{"compound": "Y2CSe", "space_group": "R-3m", "system": "temperature: 600, bands: hse06, doping: 19", "method": "Boltzmann transport at a constant relaxation time (r²SCAN's bands fitted to HSE06's, with spin-orbit coupling)", "thermopower at 600 K for 10¹⁹ cm⁻³ hole doping within the constant scattering time approximation [uV/K]": 258, "hole conductivity effective mass at 600 K and a carrier concentration of 10¹⁹ cm⁻³ [m_e]": 0.42, "p-type complexity factor N_v*K* at 600 K and p = 10¹⁹ cm⁻³": 1.2, "(S²σ)_max for hole doping (CRTA, τ = 10 fs, T = 600 K) [μW/(cm K²)]": 13.5, "best-axis power factor S²σ at optimal hole doping at 600 K for a relaxation time of 10 fs [μW/(cm K²)]": 13.8, "p-type power factor anisotropy at 600 K (best-axis peak over worst-axis value at the same doping)": 1.1}